Calculated properties

compound	symmetry	method	result
CuCrTeO6	P42nm	DFT (r2SCAN)	energy above hull (E_hull) 20 meV/atom; E_coh 4.31 eV per atom; density of states at the Fermi level 0.36 per eV per atom; bare Sommerfeld coefficient 7.56 mJ/(mol K²); mass per unit volume 6.07 g/cm^3; E_form (SOC) -1.331 eV per atom
CsCl-type VRu	-	DFT (r2SCAN)	energy above hull (E_hull) 16 meV/atom; E_coh 5.80 eV per atom; density of states at the Fermi level 0.97 per eV per atom; bare Sommerfeld coefficient 4.58 mJ/(mol K²); mass per unit volume 9.38 g/cm^3